First-principles data

When CaNiAl [Pnma] is calculated with r²SCAN, the L* value is 82, the a* (CIELAB colour) is -2, the yellowness (b*) is -1 and the CIE 1976 a,b chroma is 2. We ran r²SCAN on Sc6SnS4 [Cmcm] and found that its L* value is 72, its a* (CIELAB colour) is 11, its yellowness (b*) is 8 and its CIE 1976 a,b chroma is 13.